Compound & Symmetry & Functional & Averaged hole mass from the r2SCAN meta-GGA [mₑ] & Electron DOS mass [mₑ] & Minimum directional electron effective mass [mₑ] & Maximum directional electron effective mass [mₑ] & Energy separation to the next conduction band at the CBM [eV] & DOS effective mass m$_{d}$* for holes [mₑ] \\
\hline
ZrGeO3 & R-3 & r2SCAN meta-GGA & 0.85 & 5.52 & 1.12 & 3.25 & 0.47 & 0.85 \\
ScInS$_{2}$ (scandium indium sulfide) & R$\bar{3}$m & r2SCAN meta-GGA & 0.30 & 1.94 & 0.87 & 0.92 & 0.35 & 0.39 \\
Ba2CdWO6 & P-3m1 & a calculation of effective masses (r2SCAN on HSE06's structure, without spin-orbit coupling) & 4.86 & 3.54 & 0.63 & 19.89 & 0.73 & 9.85 \\
Ba2BiTaO6 & R-3 & a calculation of effective masses (r2SCAN on HSE06's structure, without spin-orbit coupling) & 0.44 & 1.30 & 0.52 & 0.57 & 0.42 & 0.68 \\